With PET-OMAD-S (machine-learned potential), we obtain for B1 Ga1 In4 Sb6 in Cm, No. 8 a cell volume V (24 atoms) of 726.8 Å³.
With r2SCAN+rVV10, we obtain for B2 O3 in R-3c, No. 167 a conventional cell volume (hexagonal axes) of 287.9 Å³, a number of atoms in the cell of 30 and a volume per atom of 9.597 Å³.
Calculations on As3 In7 N1 P3 in R3m, No. 160 with GFN1-xTB (tight binding) yield a unit cell volume (hexagonal axes, 42 atoms) of 1074 Å³.
Calculations on As2 Be2 Ca1 in P-3m1, No. 164 with DFT (PBEsol) yield a unit cell volume of 86.53 Å³, a number of formula units Z of 1 and a volume per atom of 17.31 Å³.
With r2SCAN meta-GGA, we obtain for Mg3W2Mo3N10 in Cmcm a unit cell volume (72 atoms) of 776.2 Å³.
With rigid-ion Morse (force field), we obtain for SnGeSi2O8 in P1 a cell volume of 199.1 Å³, a number of formula units Z of 1 and a volume per atom of 16.60 Å³.
With DFT (PBEsol), we obtain for Au1 S3 Sr1 Y1 in Cmcm, No. 63 a volume of the conventional unit cell (Z = 4) of 526.7 Å³ and a volume per atom of 21.94 Å³.
Calculations on Hf2 Ni1 in Fm-3m, No. 225 with DFT (PBEsol) yield a unit cell volume of 229.4 Å³ and a number of formula units Z of 4.
Calculations on N1 O6 P3 in P-62c, No. 190 with r2SCAN meta-GGA yield a volume of the conventional unit cell (20 atoms) of 226.8 Å³ and a volume per atom of 11.34 Å³.
With optB86b-vdW, we obtain for Ag1 Bi1 Cl6 Rb2 in Fm-3m, No. 225 a cell volume V (40 atoms) of 1222 Å³ and a volume per atom of 30.54 Å³.
With r2SCAN meta-GGA, we obtain for K2F in P63/mmc a unit cell volume (6 atoms) of 192.4 Å³ and a volume per atom of 32.06 Å³.
With DFT (PBE), we obtain for NdNi4Sn2 in I4/mcm a cell volume (Z = 4) of 469.6 Å³.
Calculations on Cu1 F6 Na2 Zn1 in Amm2, No. 38 with DFT (PBEsol) yield a cell volume of 454.1 Å³ and a number of formula units Z of 4.
Calculations on Ba4 F24 In1 K3 Li4 Zn4 in P-43m, No. 215 with r2SCAN meta-GGA yield a volume of the unit cell of 525.2 Å³, a number of atoms in the cell of 40 and a volume per atom of 13.13 Å³.
With DFT (PBEsol), we obtain for Ga2 In1 N5 Sc2 in I4mm, No. 107 a unit-cell volume of 217.3 Å³, a number of atoms in the cell of 20 and a volume per atom of 10.87 Å³.
Calculations on SrZnSn2O6 in R3 with DFT (PBE) yield a unit cell volume (hexagonal axes, 30 atoms) of 413.9 Å³.
With r2SCAN meta-GGA, we obtain for B6 Mo2 V3 in Cmmm, No. 65 a cell volume V (22 atoms) of 201.3 Å³ and a volume per atom of 9.150 Å³.
Calculations on ZrO2 in P42/nmc with vdW-DF-cx yield a cell volume (6 atoms) of 67.44 Å³.
Calculations on stage-2 LiC12 with vdW-DF-cx yield a volume of the unit cell (Z = 1) of 112.4 Å³.
Calculations on Cd2 S1 Se1 in P-4m2, No. 115 with SevenNet-0 (machine-learned potential) yield a conventional cell volume of 112.3 Å³ and a number of atoms in the cell of 4.
With DFT (PBEsol), we obtain for Hg4 Pb2 S1 Se5 in P3m1, No. 156 a unit cell volume of 372.1 Å³ and a number of atoms in the cell of 12.
Calculations on B1 Co3 Hf1 in Pm-3m, No. 221 with DFT-LDA yield a conventional cell volume (5 atoms) of 53.82 Å³.
Calculations on 3R-TaSe2 in R3m, No. 160 with DFT-LDA yield a volume of the unit cell (hexagonal axes) of 186.8 Å³ and a number of formula units Z of 3.
Calculations on AgIO3 in Pca21 with r2SCAN+D3 yield a unit cell volume (Z = 8) of 608.0 Å³ and a volume per atom of 15.20 Å³.
Calculations on As4 Bi6 Hg1 O20 in P-1, No. 2 with r2SCAN meta-GGA yield a conventional cell volume of 449.2 Å³, a number of atoms in the cell of 31 and a volume per atom of 14.49 Å³.
With DFT-LDA, we obtain for S1 Se1 Zr1 in P3m1, No. 156 a unit-cell volume (Z = 1) of 67.32 Å³ and a volume per atom of 22.44 Å³.
With SG4, we obtain for Ag1 Cd1 Sc2 in P4/mmm, No. 123 a cell volume V (4 atoms) of 81.58 Å³ and a volume per atom of 20.39 Å³.
Calculations on cubic Laves phase MgCu2 with DFT (PBEsol) yield a volume of the conventional unit cell of 334.5 Å³ and a number of formula units Z of 8.
Calculations on D022 VAl3 in I4/mmm with PET-OMat-S (machine-learned potential) yield a volume of the unit cell (Z = 2) of 117.7 Å³.
Calculations on Ta3N5 in Cmcm with DFT (PBEsol) yield a volume of the unit cell (32 atoms) of 406.7 Å³ and a volume per atom of 12.71 Å³.
Calculations on Ag1 N2 P1 in I-42d, No. 122 with PET-MAD-S 1.6 (machine-learned potential) yield a unit cell volume of 177.2 Å³, a number of atoms in the cell of 16 and a volume per atom of 11.08 Å³.
Calculations on AuAg in I41/amd with HSE12s yield a unit cell volume of 141.5 Å³ and a number of atoms in the cell of 8.